Calculated properties

According to vdW-DF-C09, Au₂HgSnSe₄ (space group No. 121) has a conventional cell volume of 445.0 Å³ and a number of atoms in the cell of 16.
At the r²SCAN level, SrCa2TeO6 (space group P21) shows a volume of the unit cell (Z = 2) of 269.8 Å³.
According to r²SCAN, Zr₅Ge₃ (space group No. 193) has a unit cell volume (16 atoms) of 317.5 Å³.
At the LDA level, LaSn₂TaO₆ (space group No. 225) shows a volume of the unit cell of 612.4 Å³, a number of atoms in the cell of 40 and a volume per atom of 15.31 Å³.
According to r²SCAN, ZrAgAl (space group No. 107) has a volume of the conventional unit cell (Z = 2) of 109.2 Å³.
At the EAM (force field) level, AuAg (space group Pmma) shows a conventional cell volume of 67.42 Å³ and a number of atoms in the cell of 4.
According to r²SCAN, Al₅O₆(AsO₄) (space group No. 31) has a volume of the conventional unit cell of 369.6 Å³ and a number of formula units Z of 2.
At the r2SCAN+rVV10 level, Mg₃Bi₇ (space group No. 166) shows a volume of the conventional unit cell (hexagonal axes, Z = 6) of 1961 Å³ and a volume per atom of 32.68 Å³.
At the r²SCAN level, Y₅Ni₂In (space group No. 140) shows a unit-cell volume of 796.2 Å³ and a number of formula units Z of 4.
According to r²SCAN, Er5Co2Te2 (space group Cmcm) has a unit cell volume (Z = 4) of 865.4 Å³ and a volume per atom of 24.04 Å³.
At the HSE06 level, CrFeRhGe (space group F-43m) (remark: doubtful) shows a cell volume (Z = 4) of 212.8 Å³ and a volume per atom of 13.30 Å³.
At the r2SCAN+D3(BJ) level, CdSb₂S₄ (space group No. 12) shows a volume of the conventional unit cell (Z = 4) of 685.6 Å³.
According to r²SCAN, Y₂Co₃Al₉ (space group No. 63) has a unit cell volume of 868.6 Å³, a number of formula units Z of 4 and a volume per atom of 15.51 Å³.
At the r²SCAN level, B₃O₄F (space group No. 33) shows a volume of the unit cell (32 atoms) of 250.9 Å³.
According to EAM (force field), Pt₅NiCu₆ (space group No. 71) has a unit cell volume of 298.0 Å³ and a number of atoms in the cell of 24.
According to r²SCAN, LiTi₃O₅ (space group No. 8) has a unit cell volume of 173.3 Å³ and a number of atoms in the cell of 18.
According to PBEsol, Ag₂O (space group No. 166) has a unit-cell volume (hexagonal axes, 18 atoms) of 246.5 Å³ and a volume per atom of 13.69 Å³.
At the PET-MAD-S 1.6 (machine-learned potential) level, hcp Zr shows a unit cell volume of 47.19 Å³ and a number of atoms in the cell of 2.
According to PBE+D3(BJ), MgSn5O6 (space group Cm) has a unit cell volume of 413.9 Å³ and a number of formula units Z of 2.
At the HISS level, Mo₅W₄ (space group No. 164) shows a unit cell volume (9 atoms) of 139.6 Å³.
According to rVV10, Cs₂Hg₆S₇ (space group No. 102) has a unit cell volume (30 atoms) of 859.5 Å³.
According to rVV10, Sn₂NbTe₂ (space group No. 139) has a conventional cell volume of 265.6 Å³ and a number of atoms in the cell of 10.
At the PET-OMAD-S (machine-learned potential) level, Al2B2N3As (space group Cm) shows a unit-cell volume of 193.5 Å³ and a number of formula units Z of 2.
According to PBE, TaMoN₂ (space group No. 123) has a unit cell volume of 41.96 Å³, a number of formula units Z of 1 and a volume per atom of 10.49 Å³.